Sc2Co3Si4 (Cmce) | r²SCAN | principal EFG component V_zz at the Sc site -2.53 ×10²¹ V/m² | EFG asymmetry parameter η at the Sc site 0.97 | size of the Sc NMR quadrupolar coupling C_Q 13.4 MHz | max. NQR freq. (Sc) 2.59 MHz
lithium barium arsenide LiBaAs (P-6m2) | r²SCAN+rVV10 | principal EFG component V_zz at the Li site 0.38 ×10²¹ V/m² | EFG asymmetry parameter η at the Li site 0.00 | size of the Li NMR quadrupolar coupling C_Q 0.367 MHz | max. NQR freq. (Li) 0.183 MHz | principal EFG component V_zz at the Ba site -10.0 ×10²¹ V/m² | EFG asymmetry parameter η at the Ba site 0.00
rubidium silver neptunium selenide RbAgNpSe3 (Cmcm) | r²SCAN+rVV10 | principal EFG component V_zz at the Rb site 1.64 ×10²¹ V/m² | EFG asymmetry parameter η at the Rb site 0.08 | size of the Rb NMR quadrupolar coupling C_Q 5.28 MHz | max. NQR freq. (Rb) 2.64 MHz | principal EFG component V_zz at the Ag site -2.90 ×10²¹ V/m² | EFG asymmetry parameter η at the Ag site 0.34
strontium molybdenum oxide Sr3MoO6 (P2_1/c) | r²SCAN | principal EFG component V_zz at the Mo site 2.03 ×10²¹ V/m² | EFG asymmetry parameter η at the Mo site 0.79 | size of the Mo NMR quadrupolar coupling C_Q 1.08 MHz | max. NQR freq. (Mo) 0.296 MHz
BaMg2NiIn (P4/mmm) | r²SCAN | principal EFG component V_zz at the Mg site -3.08 ×10²¹ V/m² | EFG asymmetry parameter η at the Mg site 0.20 | size of the Mg NMR quadrupolar coupling C_Q 14.8 MHz | max. NQR freq. (Mg) 4.41 MHz | principal EFG component V_zz at the In site -23.0 ×10²¹ V/m² | EFG asymmetry parameter η at the In site 0.00
ZrGeTe (P4/nmm) | r²SCAN | principal EFG component V_zz at the Zr site 2.30 ×10²¹ V/m² | EFG asymmetry parameter η at the Zr site 0.00 | size of the Zr NMR quadrupolar coupling C_Q 9.79 MHz | max. NQR freq. (Zr) 2.94 MHz | principal EFG component V_zz at the Ge site -16.6 ×10²¹ V/m² | EFG asymmetry parameter η at the Ge site 0.00
indium tin selenide InSnSe2 (R-3m) | r²SCAN+rVV10 | principal EFG component V_zz at the In site 0.08 ×10²¹ V/m² | EFG asymmetry parameter η at the In site 0.00 | size of the In NMR quadrupolar coupling C_Q 1.54 MHz | max. NQR freq. (In) 0.256 MHz | principal EFG component V_zz at the Se site 1.07 ×10²¹ V/m² | EFG asymmetry parameter η at the Se site 0.00
Tl3Cr2HfS6 (C2/m) | r²SCAN | principal EFG component V_zz at the Cr site -0.34 ×10²¹ V/m² | EFG asymmetry parameter η at the Cr site 0.45 | size of the Cr NMR quadrupolar coupling C_Q 1.22 MHz | max. NQR freq. (Cr) 0.631 MHz | principal EFG component V_zz at the Hf site 3.90 ×10²¹ V/m² | EFG asymmetry parameter η at the Hf site 0.11
Y4PtZn2Al (R-3m) | r²SCAN | principal EFG component V_zz at the Zn site 0.83 ×10²¹ V/m² | EFG asymmetry parameter η at the Zn site 0.00 | size of the Zn NMR quadrupolar coupling C_Q 2.45 MHz | max. NQR freq. (Zn) 0.735 MHz | principal EFG component V_zz at the Al site -0.59 ×10²¹ V/m² | EFG asymmetry parameter η at the Al site 0.00
V7Ge (I4/mmm) | r²SCAN | principal EFG component V_zz at the Ge site 1.32 ×10²¹ V/m² | EFG asymmetry parameter η at the Ge site 0.60 | size of the Ge NMR quadrupolar coupling C_Q 6.25 MHz | max. NQR freq. (Ge) 1.01 MHz
La6Pd5Ag intermetallic (Immm) | r²SCAN | principal EFG component V_zz at the Ag site -2.60 ×10²¹ V/m² | EFG asymmetry parameter η at the Ag site 0.19
barium copper tin sulfide BaCuSn2S4 (Cmcm) | r²SCAN | principal EFG component V_zz at the Ba site 3.73 ×10²¹ V/m² | EFG asymmetry parameter η at the Ba site 0.18 | size of the Ba NMR quadrupolar coupling C_Q 21.3 MHz | max. NQR freq. (Ba) 10.7 MHz | principal EFG component V_zz at the Cu site -2.65 ×10²¹ V/m² | EFG asymmetry parameter η at the Cu site 0.08
LaYAu3 intermetallic (Cmcm) | r²SCAN | principal EFG component V_zz at the La site -4.37 ×10²¹ V/m² | size of the La NMR quadrupolar coupling C_Q 21.8 MHz | max. NQR freq. (La) 4.40 MHz | principal EFG component V_zz at the Y site 2.55 ×10²¹ V/m² | EFG asymmetry parameter η at the Y site 0.08
GdFe2AsN (Cmcm) | r²SCAN | principal EFG component V_zz at the As site 0.98 ×10²¹ V/m² | EFG asymmetry parameter η at the As site 0.97 | size of the As NMR quadrupolar coupling C_Q 7.34 MHz | max. NQR freq. (As) 4.21 MHz | principal EFG component V_zz at the N site 0.76 ×10²¹ V/m² | EFG asymmetry parameter η at the N site 0.39
thallium titanium oxide Tl2Ti2O7 (C2/m) | r²SCAN | principal EFG component V_zz at the Tl site -9.05 ×10²¹ V/m² | EFG asymmetry parameter η at the Tl site 0.62 | principal EFG component V_zz at the Ti site 1.89 ×10²¹ V/m² | EFG asymmetry parameter η at the Ti site 0.94 | size of the Ti NMR quadrupolar coupling C_Q 11.3 MHz | max. NQR freq. (Ti) 2.19 MHz
yttrium nickel selenide Y7NiSe5 (Cmcm) | r²SCAN | principal EFG component V_zz at the Ni site 4.79 ×10²¹ V/m² | EFG asymmetry parameter η at the Ni site 0.96 | size of the Ni NMR quadrupolar coupling C_Q 18.7 MHz | max. NQR freq. (Ni) 10.7 MHz